DFT results

Task: estimate the HSE06 result for Ge-site In (site 1 of 3) in GeSiCSn (#8) (1-in-6 replacement).
Answer: substitutional energy 1.50 eV

Q: What does r²SCAN give for Al-site Re in chalcopyrite CuAlTe2 (1-in-8 replacement)?
A: The substitutional energy is 3.87 eV.

Task: estimate the PBEsol result for Mg-site Ir in MgCu2O3 (#59) (1-in-8 replacement) (remark: doubtful).
Answer: substitutional energy 5.32 eV

Q: What does PET-MAD-S 1.6 (machine-learned potential) give for Pt-site Ir in Hf6PtSn (#200) (1-in-4 replacement)?
A: The substitutional energy is 0.21 eV.

Q: What does LDA give for P-site O (site 1 of 3) in AlB4P3As2 (#160) (1-in-12 replacement) (remark: doubtful: it includes the strain energy of another functional's geometry)?
A: The substitutional energy is -0.66 eV.

Task: estimate the vdW-DF2 result for Fe substituting for Rh in BaRh3B2 (P6/mmm) (1 in 18) (remark: doubtful: it includes the strain energy of another functional's geometry).
Answer: substitutional energy 1.14 eV

Q: What does MS-PBEl give for Th-site La (4-fold site) in Th3N4 (#166) (1-in-21 replacement) (remark: doubtful: it includes the strain energy of another functional's geometry)?
A: The substitutional energy is 1.69 eV.

Q: What does LDA give for Tl-site Cd (12-fold site) in AgTl3Te2 (#14) (1-in-12 replacement) (remark: doubtful: it includes the strain energy of another functional's geometry)?
A: The substitutional energy is 0.72 eV.

Q: What does HSE06 give for In-site Zn in Pd9In2Sb (#123) (1-in-8 replacement)?
A: The substitutional energy is 0.86 eV.

Q: What does HSE06 give for Zn-site Ag in SrPtCuZn (#160) (1-in-8 replacement) (remark: doubtful)?
A: The substitutional energy is 0.88 eV.

Q: What does r2SCAN+rVV10 give for Se-site As in Ag2CdSiS3Se (#8) (1-in-4 replacement) (remark: doubtful: it includes the strain energy of another functional's geometry)?
A: The substitutional energy is 1.51 eV.

Q: What does r²SCAN give for Tl-site Sn (6-fold site) in Nb2Tl5S4Cl9 (#71) (1-in-10 replacement)?
A: The substitutional energy is 1.85 eV.